DFT results

We ran r²SCAN+rVV10 on trigonal ZrS2(0001) deposited on trigonal CaZn2As2(0001) and found that its ideal work of separation is 0.432 J m-2, its minimum atom–atom distance between film and substrate is 2.70 Å and its interface dipole potential step ΔV is 0.943 eV. When mobile electrons in orthorhombic AgO3Ta is calculated with HSE06+SOC, the thermoelectric power (TEP) at 600 K with doping of 1e+18 per cubic centimetre is -655 uV/K, the thermoelectric power (TEP) at 600 K with doping of 1e+19 per cubic centimetre is -458 uV/K, the thermoelectric power (TEP) at 600 K with doping of 1e+20 per cubic centimetre is -271 uV/K and the thermoelectric power (TEP) at 600 K with doping of 1e+21 per cubic centimetre is -111 uV/K. We ran r²SCAN and r²SCAN+rVV10 on Ba3YInS6 (R-3c) and found that its highest polar longitudinal optical phonon frequency is 313 cm-1. When hexagonal NiSb(10-11) deposited on P-AuBr(001) is calculated with r²SCAN+rVV10 (remark: this method failed a lab check: work of separation), the ideal work of separation is 0.58 J m-2. When selenium-site phosphorus (3-fold site) in strontium molybdenum selenide (SrMo6Se8) (R-3) (1 in 16) is calculated with PBEsol, the DOS within ~0.4 eV of EF is 0.444 states/eV per atom. When thallium mercury neptunium bromide (TlHgNpBr6) (P312) is calculated with r²SCAN+rVV10, the energy above the convex hull is 132 meV per atom, the cohesion energy is 3.02 eV atom⁻¹, the calculated density is 6.05 g/cm^3 and the formation energy with SOC is -1.096 eV atom⁻¹. We ran r2SCAN on chalcopyrite As2BeSi(110) surface and found that its surface ionization potential (IP) is 5.44 eV. We ran r²SCAN+rVV10 on cesium dysprosium tin bromide (CsDySnBr6) (P312) (remark: 4f levels left out) and found that its energy above the convex hull is 51 meV per atom, its calculated density is 4.03 g/cm^3 and its formation energy with SOC is -1.666 eV atom⁻¹. We ran r²SCAN+U+rVV10 on rubidium thallium cobalt bromide (RbTlCoBr4) (P21/m) and found that its mean atoms-in-molecules (AIM) charge on Rb is 0.85 e, its mean atoms-in-molecules (AIM) charge on Tl is 0.73 e, its mean atoms-in-molecules (AIM) charge on Co is 1.05 e and its mean atoms-in-molecules (AIM) charge on Br is -0.66 e. We ran r²SCAN+U and HSE06 on titanium vanadium oxide (Ti2V2O7) (P1) (remark: signs depend on the cell's orientation) and found that its piezoelectric coefficient e11 is 0.19 C/m², its piezoelectric coefficient e12 is 0.01 C/m², its piezoelectric coefficient e13 is 0.07 C/m², its piezoelectric coefficient e14 is 0.14 C/m², its piezoelectric coefficient e15 is -0.14 C/m² and its piezoelectric coefficient e16 is 0.06 C/m². We ran r²SCAN+rVV10 shifted to the HSE06 gap on cesium protactinium bromide (Cs2PaBr6) (Fm-3m) and found that its long-wavelength limit of the optical refractive index n∞ is 1.75, its high-frequency dielectric constant ε∞ is 3.07, its refractive index at a wavelength of 589 nm is 1.78, its V-number is 40, its lowest photon energy with direct absorption coefficient α_dir ≥ 1 μm⁻¹ is 4.41 eV and its theoretical absorption onset energy minus bandgap is 1.11 eV. When As4CdGa4Te (R3m) is calculated with PET-OMat-S+D3(BJ) (machine-learned potential) (remark: without LO-TO splitting), the ω_max(Γ) is 260 cm-1. When HfSe2 on PtSe2 is calculated with HSE06 with r²SCAN's spin-orbit shift, the theoretical bandgap of the bottom layer is 1.74 eV and the theoretical bandgap of the top layer is 1.13 eV. We ran HSE06 on BBe2N4P (Pc) and found that its atomic volume is 7.2 A^3/atom. When the (110) surface plane of Ca2Pd3 intermetallic (Cmce) (9.4 Å film) is calculated with r²SCAN+rVV10, the work function Φ is 3.60 eV. We ran r2SCAN on KFe2Te2 (Cmmm) (remark: the magnetic order is undecided) and found that its magnetization M is 0.00 μ_B/atom.